DFT results

AuGaSe2 [C2/m, #12] by rMS-RPBEl => unit cell volume (8 atoms) 194.7 Å³
BaRhZn2 [R3m, #160] by DFT (r2SCAN) => unit cell volume (hexagonal axes) 283.3 Å³, number of formula units Z 3
CeCoC2 [Amm2, #38] by DFT (r2SCAN) => volume of the unit cell (Z = 2) 101.8 Å³
YScB2S6 [R-3, #148] by DFT (PBEsol) => unit cell volume (hexagonal axes, 30 atoms) 601.8 Å³, volume per atom 20.06 Å³
NbTe4 [P4/mcc] by r²SCAN+rVV10 => cell volume 296.1 Å³, number of atoms in the cell 10
BaTi2Nb2O6 [I4/mmm, #139] by DFT (r2SCAN) => cell volume (44 atoms) 554.4 Å³, volume per atom 12.60 Å³
Sc6SiSe5 [C2/m, #12] by DFT (r2SCAN) => unit cell volume (Z = 2) 492.2 Å³, volume per atom 20.51 Å³
MgCo2Pd9 [I4/mmm, #139] by PET-OMat-S (machine-learned potential) => volume of the unit cell 709.5 Å³, number of formula units Z 4, volume per atom 14.78 Å³